When CsAuS3 in #15 is calculated with HSE, the mean bond length between the Cs site and its 5 nearest neighbours is 3.656 angstrom.